* CuAlGeS4 [#82], (110) face, outermost layer half a plane of GeS2, subsurface CuAlS2: r2SCAN outer atoms move out from slab middle (Ge) -0.79 Å